Simulation summary

Pr3SiBr5 (No. 12) by HSE06 (remark: 4f levels left out) → calculated least direct gap 1.66 eV, calculated band gap with spin-orbit coupling 1.58 eV
C8H4N8 (No. 4) by r2SCAN+rVV10 → calculated least direct gap 3.15 eV
Li3Ca2PtO6 (C2/m) by HSE06 → calculated least direct gap 1.14 eV
CaO3 (No. 41) by HSE06 → calculated least direct gap 4.79 eV, density 2.99 g/cm³, energy above competing phases 107 meV/atom
C3H2KN5O5 (P21/c) by r2SCAN+rVV10 → calculated least direct gap 2.16 eV
Fr2Ni3S4 (No. 69) by HSE06 → calculated least direct gap 2.78 eV, calculated band gap with spin-orbit coupling 2.41 eV, calculated least direct gap with spin-orbit coupling 2.78 eV
C8H9NO5S (No. 2) by HSE06 → calculated least direct gap 3.59 eV, calculated band gap with spin-orbit coupling 3.59 eV
Ag3TaSe2S2 (No. 35) by HSE06 → calculated least direct gap 3.06 eV, calculated band gap with spin-orbit coupling 2.54 eV, calculated least direct gap with spin-orbit coupling 3.02 eV
MgCd2Te3 (No. 9) by HSE06 → calculated least direct gap 2.07 eV, calculated band gap with spin-orbit coupling 1.78 eV, density 5.02 g/cm³, energy above competing phases 3 meV/atom
Ba4NiTc2O12 (No. 166) by HSE06 → calculated least direct gap 2.35 eV
Rb3SbS4 (Pnma) by HSE06 → calculated least direct gap 3.27 eV, calculated band gap with spin-orbit coupling 3.28 eV, calculated least direct gap with spin-orbit coupling 3.28 eV
MgV4O10 (No. 2) by r2SCAN+U → calculated least direct gap 1.37 eV